Computed values

Q: What does HSE06 + SOC give for hole carriers in Pt4BaAs6 (space group C2/c, No. 15)?
A: The Seebeck coefficient at 600 K (doping 1e+18 per cm³) is 567 μV/K, the Seebeck coefficient at 600 K (doping 1e+19 per cm³) is 385 μV/K, the Seebeck coefficient at 600 K (doping 1e+20 per cm³) is 207 μV/K and the Seebeck coefficient at 600 K (doping 1e+21 per cm³) is 65 μV/K.

Q: What does HSE06 + SOC give for mobile electrons in CaO2 (space group C2/c, No. 15)?
A: The Seebeck coefficient at 600 K (doping 1e+18 per cm³) is -731 μV/K, the Seebeck coefficient at 600 K (doping 1e+19 per cm³) is -533 μV/K, the Seebeck coefficient at 600 K (doping 1e+20 per cm³) is -337 μV/K and the Seebeck coefficient at 600 K (doping 1e+21 per cm³) is -153 μV/K.

Q: What does r²SCAN + SOC give for electrons in AsTe (space group P-3m1) (remark: The undoped crystal's own electrons and holes change the coefficient by 10 μV/K or more up to 10²⁰ per cm³ at 300 K, up to 10²⁰ at 600 K and up to 10²⁰ at 900 K, and the second set's often at heavier doping and lower temperature too. Those values hang on the overlap, and on giving electrons and holes the same relaxation time. r2SCAN can close a real gap)?
A: The Seebeck coefficient at 600 K (doping 1e+20 per cm³) is -87 μV/K and the Seebeck coefficient at 600 K (doping 1e+21 per cm³) is -77 μV/K.

Task: estimate the HSE06 + SOC result for holes in Sr2SiO4 (space group Fddd).
Answer: Seebeck coefficient at 600 K (doping 1e+18 per cm³) 768 μV/K, Seebeck coefficient at 600 K (doping 1e+19 per cm³) 570 μV/K, Seebeck coefficient at 600 K (doping 1e+20 per cm³) 372 μV/K and Seebeck coefficient at 600 K (doping 1e+21 per cm³) 176 μV/K

Task: estimate the HSE06 + SOC result for hole carriers in RuSbS (space group P2_1/c, No. 14).
Answer: Seebeck coefficient at 600 K (doping 1e+18 per cm³) 651 μV/K, Seebeck coefficient at 600 K (doping 1e+19 per cm³) 454 μV/K, Seebeck coefficient at 600 K (doping 1e+20 per cm³) 270 μV/K and Seebeck coefficient at 600 K (doping 1e+21 per cm³) 125 μV/K

Task: estimate the r²SCAN + SOC result for hole carriers in wurtzite-derived ZnSiN2.
Answer: Seebeck coefficient at 600 K (doping 1e+18 per cm³) 783 μV/K, Seebeck coefficient at 600 K (doping 1e+19 per cm³) 585 μV/K, Seebeck coefficient at 600 K (doping 1e+20 per cm³) 387 μV/K and Seebeck coefficient at 600 K (doping 1e+21 per cm³) 196 μV/K

Q: What does HSE06 + SOC give for hole carriers in Ga3InN4 (space group Cm, No. 8)?
A: The Seebeck coefficient at 600 K (doping 1e+18 per cm³) is 666 μV/K, the Seebeck coefficient at 600 K (doping 1e+19 per cm³) is 469 μV/K, the Seebeck coefficient at 600 K (doping 1e+20 per cm³) is 283 μV/K and the Seebeck coefficient at 600 K (doping 1e+21 per cm³) is 141 μV/K.

Q: What does r²SCAN + SOC give for electrons in ZnSc2S4 (space group Fd-3m) (remark: The undoped crystal's own electrons and holes change the coefficient by 10 μV/K or more up to 10¹⁸ per cm³ at 900 K, and the second set's often at heavier doping and lower temperature too. Those values hang on the gap, and on giving electrons and holes the same relaxation time. r2SCAN usually makes a gap too narrow. HSE06 gives these bands a gap of 1.53 eV)?
A: The Seebeck coefficient at 600 K (doping 1e+18 per cm³) is -438 μV/K, the Seebeck coefficient at 600 K (doping 1e+19 per cm³) is -246 μV/K and the Seebeck coefficient at 600 K (doping 1e+20 per cm³) is -92 μV/K.

Q: What does r²SCAN + SOC give for holes in FeP3 (space group P-1) (remark: The undoped crystal's own electrons and holes change the coefficient by 10 μV/K or more up to 10¹⁸ per cm³ at 600 K and up to 10¹⁹ at 900 K, and the second set's often at heavier doping and lower temperature too. Those values, of which some even have their sign reversed, hang on the gap, and on giving electrons and holes the same relaxation time. r2SCAN usually makes a gap too narrow)?
A: The Seebeck coefficient at 600 K (doping 1e+18 per cm³) is 711 μV/K, the Seebeck coefficient at 600 K (doping 1e+19 per cm³) is 538 μV/K, the Seebeck coefficient at 600 K (doping 1e+20 per cm³) is 341 μV/K and the Seebeck coefficient at 600 K (doping 1e+21 per cm³) is 158 μV/K.

Q: What does HSE06 + SOC give for mobile electrons in Cu3YS3 (space group P-31m, No. 162)?
A: The Seebeck coefficient at 600 K (doping 1e+18 per cm³) is -705 μV/K, the Seebeck coefficient at 600 K (doping 1e+19 per cm³) is -507 μV/K, the Seebeck coefficient at 600 K (doping 1e+20 per cm³) is -312 μV/K and the Seebeck coefficient at 600 K (doping 1e+21 per cm³) is -140 μV/K.

Task: estimate the r²SCAN + SOC result for holes in Ta3Sb (space group Pm-3n) (remark: The undoped crystal's own electrons and holes change the coefficient by 10 μV/K or more up to 10²¹ per cm³ at 300 K, up to 10²¹ at 600 K and up to 10²¹ at 900 K, and the second set's often at heavier doping and lower temperature too. Those values hang on the overlap, and on giving electrons and holes the same relaxation time. HSE06 gives these bands no gap).
Answer: Seebeck coefficient at 600 K (doping 1e+18 per cm³) 13 μV/K, Seebeck coefficient at 600 K (doping 1e+19 per cm³) 13 μV/K, Seebeck coefficient at 600 K (doping 1e+20 per cm³) 16 μV/K and Seebeck coefficient at 600 K (doping 1e+21 per cm³) 40 μV/K

Task: estimate the HSE06 + SOC result for hole carriers in Ba3Te2Se (space group Immm, No. 71).
Answer: Seebeck coefficient at 600 K (doping 1e+18 per cm³) 586 μV/K, Seebeck coefficient at 600 K (doping 1e+19 per cm³) 391 μV/K, Seebeck coefficient at 600 K (doping 1e+20 per cm³) 212 μV/K and Seebeck coefficient at 600 K (doping 1e+21 per cm³) 85 μV/K